DFT results

Crystal & Space group & Theory & Total magnetic moment per atom [Bohr magnetons per atom] \\
\hline
Mg2Ga2O5 & Pbam & r2SCAN & 0.0 \\
Cs$_3$Nb$_2$I$_9$ & P6$_3$/mmc & r2SCAN+rVV10 & 0.0 \\
U$_4$Os$_7$Si$_6$ & Im$\bar{3}$m & r2SCAN & 0.0 \\
Sr3Ge2N2 & P21/m & r2SCAN & 0.0 \\
NiAuF6 & R-3 & r2SCAN+U & 0.1 \\
ZnCoS$_2$ & P$\bar{4}$m2 & LDA & 0.0 \\
NaSnS$_2$ & R$\bar{3}$m & r2SCAN+rVV10 & 0.0 \\
Bi$_4$Al$_7$CrO$_{18}$ & P2 & r2SCAN+U & 0.1 \\
Cs$_8$AuTl$_6$In$_5$ & P6$_3$/m & r2SCAN+rVV10 & 0.0 \\
ZrTi$_2$Co$_3$ & P4/mmm & r2SCAN & 0.5 \\
Cs$_2$NpI$_4$Cl$_2$ & C2/m & r2SCAN+rVV10 & 0.0 \\
Sc$_8$BiSb$_5$ & I$\bar{4}$ & r2SCAN & 0.4 \\
VPd6Ag3 & P21/m & r2SCAN & 0.0 \\
Co5RhIr6 & Immm & r2SCAN & 0.0 \\
HfTiW$_4$ & F$\bar{4}$3m & r2SCAN & 0.0 \\
Zr6MnTe2 & P-62m & r2SCAN & 0.3 \\
pyrochlore yttrium ruthenate & - & r2SCAN & 0.0 \\
Li$_3$PuTi$_2$Se$_6$ & C2/m & r2SCAN & 0.6 \\
Na5FeF8 & Cmmm & r2SCAN+U & 0.4 \\
SrLaGe$_3$ & I$\bar{4}$2d & r2SCAN & 0.0 \\
Tl$_2$PuI$_4$Br$_2$ & P$\bar{1}$ & r2SCAN+U & 0.0 \\
LiPuOTe & P4/nmm & r2SCAN & 1.2 \\
La$_2$MnNiSi$_4$ & Amm2 & r2SCAN & 0.0 \\
WMoF$_6$ & R$\bar{3}$ & r2SCAN+U & 0.0 \\